[r2SCAN+rVV10] Li4NiZn3 [P4/mmm]: cell volume (8 atoms) = 105.4 Å³
[PET-OMat-S (machine-learned potential)] Hf4CoNi3Ge4 [I-42m]: cell volume = 375.0 Å³, number of formula units Z = 2
[SCAN] C15 ZrV2: cell volume (24 atoms) = 390.7 Å³, volume per atom = 16.28 Å³
[HSE06] CuTi2Te4 [C2/m]: cell volume (14 atoms) = 336.9 Å³, volume per atom = 24.06 Å³
[PBEsol] Cd4SnSiO8 [F-43m]: cell volume = 713.9 Å³, number of formula units Z = 4
[PBEsol] CaPbSe2 [Cmmm]: cell volume (8 atoms) = 216.3 Å³
[r2SCAN] Ti3Pt4Bi4 [I-42m]: cell volume (Z = 2) = 503.3 Å³
[r2SCAN] Ti2TaNbC4 [R-3m]: cell volume (hexagonal axes) = 256.3 Å³, number of atoms in the cell = 24